DFT results

## orthorhombic Mo2O8Zr
r2SCAN results
occupation n_4d per Zr atom: 1.6
band center ε_4d − E_VBM of occupied Zr states: -3.00 eV
occupation n_4d per Mo atom: 3.4
band center ε_4d − E_VBM of occupied Mo states: -3.56 eV
occupation n_2p per O atom: 4.7
band center ε_2p − E_VBM of occupied O states: -1.87 eV

## OZr2 (space group P312)
r2SCAN results
occupation n_4d per Zr atom: 2.8
normalized first moment of the occupied Zr 4d projected density of states about E_F: -2.13 eV
occupation n_2p per O atom: 4.8
normalized first moment of the occupied O 2p projected density of states about E_F: -7.13 eV

## FeGa5Hf (space group P4/mmm)
r2SCAN results
occupation n_5d per Hf atom: 3.3
normalized first moment of the occupied Hf 5d projected density of states about E_F: -3.24 eV
occupation n_3d per Fe atom: 7.0
normalized first moment of the occupied Fe 3d projected density of states about E_F: -2.38 eV
occupation n_4s per Ga atom: 1.0
normalized first moment of the occupied Ga 4s projected density of states about E_F: -7.16 eV

## Ac2Cl7K (space group R-3m)
r2SCAN+rVV10 results
occupation n_3p per K atom: 6.0
band center ε_3p − E_VBM of occupied K states: -10.68 eV
occupation n_6d per Ac atom: 1.5
occupation n_5f per Ac atom: 0.4
band center ε_5f − E_VBM of occupied Ac states: -1.20 eV
occupation n_3p per Cl atom: 5.4

## B6CaO18SnSr6 (space group R-3)
r2SCAN results
occupation n_2p per O atom: 5.1
band center ε_2p − E_VBM of occupied O states: -2.30 eV

## AsTe5 (space group Cmmm)
r2SCAN+rVV10 results
occupation n_4s per As atom: 1.9
normalized first moment of the occupied As 4s projected density of states about E_F: -10.62 eV
occupation n_4p per As atom: 3.1
normalized first moment of the occupied As 4p projected density of states about E_F: -3.72 eV
occupation n_5s per Te atom: 1.9
normalized first moment of the occupied Te 5s projected density of states about E_F: -11.42 eV

## BiPd6Se2 (space group I4mm)
r2SCAN results
occupation n_4p per Se atom: 4.3
normalized first moment of the occupied Se 4p projected density of states about E_F: -4.47 eV

## MnPd4Te (space group C2/m)
r2SCAN results
occupation n_3d per Mn atom: 5.4
normalized first moment of the occupied Mn 3d projected density of states about E_F: -3.38 eV
occupation n_4d per Pd atom: 9.4
normalized first moment of the occupied Pd 4d projected density of states about E_F: -2.85 eV
occupation n_5s per Te atom: 1.7
normalized first moment of the occupied Te 5s projected density of states about E_F: -12.69 eV

## BiCdO3 (space group R3)
r2SCAN results
occupation n_6s per Bi atom: 1.4
band center ε_6s − E_VBM of occupied Bi states: -8.96 eV
occupation n_6p per Bi atom: 1.2
band center ε_6p − E_VBM of occupied Bi states: -4.16 eV
occupation n_4d per Cd atom: 9.9
band center ε_4d − E_VBM of occupied Cd states: -7.03 eV

## Ru2Zr13 (space group P-1)
r2SCAN results
occupation n_4d per Zr atom: 3.1
normalized first moment of the occupied Zr 4d projected density of states about E_F: -1.52 eV
occupation n_4d per Ru atom: 7.4
normalized first moment of the occupied Ru 4d projected density of states about E_F: -2.69 eV

## AcBr6KTl2 (space group P2_1/c)
r2SCAN+rVV10 results
occupation n_5f per Ac atom: 0.4
band center ε_5f − E_VBM of occupied Ac states: -1.28 eV
occupation n_4p per Br atom: 5.4
band center ε_4p − E_VBM of occupied Br states: -1.43 eV

## FeHfSi2Zr (space group C2/m)
r2SCAN results
occupation n_5d per Hf atom: 3.2
normalized first moment of the occupied Hf 5d projected density of states about E_F: -2.18 eV
occupation n_4d per Zr atom: 3.2
normalized first moment of the occupied Zr 4d projected density of states about E_F: -2.57 eV
occupation n_3d per Fe atom: 6.9
normalized first moment of the occupied Fe 3d projected density of states about E_F: -2.24 eV